Cu$_{2}$S$_{2}$Sr [I4/mmm]; r²SCAN, quasi-harmonic to first order, at constant pressure, with the electrons' part, if any; constant-pressure heat capacity C$_{p}$ at 300 K computed with the r2SCAN functional: 125.5 J/(mol K)
NdBO3 [Pnma]; r²SCAN, quasi-harmonic to first order, at constant pressure, with the electrons' part, if any; constant-pressure heat capacity C$_{p}$ at 300 K computed with the r2SCAN functional: 84.5 J/(mol K)
Dy$_{2}$Ga$_{3}$Pt$_{4}$ [Cmce]; r²SCAN, quasi-harmonic to first order, at constant pressure, with the electrons' part, if any; constant-pressure heat capacity C$_{p}$ at 300 K computed with the r2SCAN functional: 225.0 J/(mol K)
rock-salt ZnO [Fm-3m]; r²SCAN, quasi-harmonic to first order, at constant pressure, with the electrons' part, if any; constant-pressure heat capacity C$_{p}$ at 300 K computed with the r2SCAN functional: 44.0 J/(mol K); vs measured: ZnO (wurtzite, P63mc): heat capacity 40.2 J/(mol K) (298 K)
matlockite-type strontium fluorobromide (SrBrF) [P4/nmm]; r²SCAN, quasi-harmonic to first order, at constant pressure; constant-pressure heat capacity C$_{p}$ at 300 K computed with the r2SCAN functional: 72.9 J/(mol K)
Mn$_{2}$O$_{6}$Se [C2]; r²SCAN, quasi-harmonic to first order, at constant pressure, with the electrons' part, if any; constant-pressure heat capacity C$_{p}$ at 300 K computed with the r2SCAN functional: 164.7 J/(mol K)
KB6 [Pm-3m]; r²SCAN, quasi-harmonic to first order, at constant pressure; constant-pressure heat capacity C$_{p}$ at 300 K computed with the r2SCAN functional: 105.0 J/(mol K)
NiSnTm [Pnma]; r²SCAN, quasi-harmonic to first order, at constant pressure, with the electrons' part, if any; constant-pressure heat capacity C$_{p}$ at 300 K computed with the r2SCAN functional: 74.7 J/(mol K)
LiPRh$_{2}$ [Fm$\bar{3}$m]; r²SCAN, quasi-harmonic to first order, at constant pressure, with the electrons' part, if any; constant-pressure heat capacity C$_{p}$ at 300 K computed with the r2SCAN functional: 90.4 J/(mol K)
sulfate of potash magnesia (K2Mg2(SO4)3) [P2$_{1}$3]; r²SCAN, quasi-harmonic to first order, at constant pressure, with the electrons' part, if any; constant-pressure heat capacity C$_{p}$ at 300 K computed with the r2SCAN functional: 321 J/(mol K)
C$_{2}$LuRh [Amm2]; r²SCAN, quasi-harmonic to first order, at constant pressure, with the electrons' part, if any; constant-pressure heat capacity C$_{p}$ at 300 K computed with the r2SCAN functional: 78.8 J/(mol K)
Ca$_{2}$H$_{6}$Rh [Fm$\bar{3}$m]; r²SCAN, quasi-harmonic to first order, at constant pressure, with the electrons' part, if any; constant-pressure heat capacity C$_{p}$ at 300 K computed with the r2SCAN functional: 114.3 J/(mol K)
K3BaSbTe [Pmma]; r²SCAN+rVV10, quasi-harmonic to first order, at constant pressure, with the electrons' part, if any; constant-pressure heat capacity C$_{p}$ at 300 K computed with the r2SCAN functional: 154.8 J/(mol K)
CdNa$_{2}$S$_{4}$Sn [I$\bar{4}$2m]; r²SCAN+rVV10, quasi-harmonic to first order, at constant pressure; constant-pressure heat capacity C$_{p}$ at 300 K computed with the r2SCAN functional: 195.2 J/(mol K)
B$_{4}$CZr$_{3}$ [R$\bar{3}$m]; r²SCAN, quasi-harmonic to first order, at constant pressure, with the electrons' part, if any; constant-pressure heat capacity C$_{p}$ at 300 K computed with the r2SCAN functional: 137.6 J/(mol K)
C$_{7}$Ge$_{2}$Nb$_{6}$Zr$_{3}$ [R$\bar{3}$m]; r²SCAN, quasi-harmonic to first order, at constant pressure, with the electrons' part, if any; constant-pressure heat capacity C$_{p}$ at 300 K computed with the r2SCAN functional: 364 J/(mol K)